Calculations on In2SnSi3O11 in P1 with rev-vdW-DF2 yield a unit-cell volume (17 atoms) of 242.2 Å³.
With PET-OMat-S (machine-learned potential), we obtain for MnFeP2 in Pmn2_1 a unit-cell volume (Z = 2) of 91.58 Å³.
With HSE12, we obtain for ZrPd2Mg in Fm-3m a unit-cell volume of 276.1 Å³ and a number of atoms in the cell of 16.
With LDA, we obtain for α-vanadia in Pmmn (remark: doubtful: it relaxed to a cell whose proportions differ from the given one's by over 8%) a unit-cell volume (14 atoms) of 162.5 Å³.
Calculations on Lu2C2N4O in C2/c with MACE-MPA-0 (machine-learned potential) yield a unit-cell volume of 423.1 Å³, a number of atoms in the cell of 36 and a volume per atom of 11.75 Å³.
With r2SCAN, we obtain for NaSrMgGaSe4 in I-4 a unit-cell volume (16 atoms) of 418.6 Å³ and a volume per atom of 26.16 Å³.
Calculations on PbZnSeTe in P3m1 with PET-MAD-S 1.6 (machine-learned potential) yield a unit-cell volume of 135.0 Å³, a number of formula units Z of 1 and a volume per atom of 33.76 Å³.
With PET-MAD-S 1.6 (machine-learned potential), we obtain for ZrMoO5 in I4mm a unit-cell volume of 270.4 Å³ and a number of formula units Z of 2.
With SevenNet-0+D3(BJ) (machine-learned potential), we obtain for ordered Mg0.5Zn0.5O in P3m1 a unit-cell volume (8 atoms) of 96.22 Å³.
Calculations on Ge4Ir6As4S9 in Cmc21 with r2SCAN yield a unit-cell volume (92 atoms) of 1595 Å³ and a volume per atom of 17.34 Å³.
With PBE, we obtain for Ba2TiRuO6 in P4/mmm a unit-cell volume (10 atoms) of 131.1 Å³.
Calculations on Ni2AuAgIn2 in Amm2 with PBEsol yield a unit-cell volume of 213.9 Å³ and a number of formula units Z of 2.
Calculations on Hg2ZnSTe2 in P3m1 with PET-OMat-S (machine-learned potential) yield a unit-cell volume of 187.1 Å³ and a number of formula units Z of 1.
With PBE+D3(BJ), we obtain for orthorhombic SiS2 in Ibam a unit-cell volume of 285.8 Å³ and a number of formula units Z of 4.
With PET-OMat-S (machine-learned potential), we obtain for La2CoRhO6 in R-3 a unit-cell volume (hexagonal axes, 30 atoms) of 373.9 Å³ and a volume per atom of 12.46 Å³.
Calculations on YInSc2Te2 in P4mm with HSE06 yield a unit-cell volume (6 atoms) of 158.9 Å³.
Calculations on CaLaNi2N2 in P-4m2 with r2SCAN yield a unit-cell volume (6 atoms) of 93.30 Å³.
With r2SCAN+rVV10, we obtain for Lu6Al2O in Fm-3m a unit-cell volume of 781.0 Å³, a number of formula units Z of 4 and a volume per atom of 21.69 Å³.
With PBEsol, we obtain for AgAl3 in P4/mmm a unit-cell volume (Z = 1) of 65.05 Å³.
With r2SCAN, we obtain for AgAu6Sn8 in R-3 a unit-cell volume (hexagonal axes) of 1082 Å³ and a number of atoms in the cell of 45.
Calculations on Nb4W2Mo3 in P-3m1 with r2SCAN yield a unit-cell volume of 149.7 Å³ and a number of atoms in the cell of 9.
With r2SCAN, we obtain for V4Fe3W in Im-3m (remark: doubtful) a unit-cell volume (Z = 2) of 211.0 Å³.
With r2SCAN, we obtain for La5Sn3 in P6_3/mcm a unit-cell volume (16 atoms) of 555.4 Å³.
With r2SCAN+rVV10, we obtain for Rb2Te2 in Pbam a unit-cell volume of 933.1 Å³ and a number of atoms in the cell of 24.
Calculations on AuLi in Pmma with r2SCAN yield a unit-cell volume (4 atoms) of 60.31 Å³.
With r2SCAN, we obtain for ZrGe7 in Cmcm a unit-cell volume (Z = 20) of 3360 Å³.
Calculations on Sc2RuCu in Fm-3m with vdW-DF3-opt1 yield a unit-cell volume of 258.1 Å³, a number of atoms in the cell of 16 and a volume per atom of 16.13 Å³.
Calculations on Mg6Ni16P7 in Fm-3m with r2SCAN yield a unit-cell volume of 1360 Å³ and a number of atoms in the cell of 116.
Calculations on UPuNiPt in F-43m with r2SCAN yield a unit-cell volume (16 atoms) of 283.5 Å³.
Calculations on Pb2ZrTiN4 in P4mm with PET-MAD-S 1.6 (machine-learned potential) yield a unit-cell volume of 122.4 Å³, a number of atoms in the cell of 8 and a volume per atom of 15.30 Å³.
With SevenNet-l3i5+D3(BJ) (machine-learned potential), we obtain for MgHfO3 (magnesium hafnate) in P4mm a unit-cell volume of 68.22 Å³ and a number of atoms in the cell of 5.
Calculations on L10 NiPt in P4/mmm with EAM (force field) yield a unit-cell volume of 25.22 Å³ and a number of atoms in the cell of 2.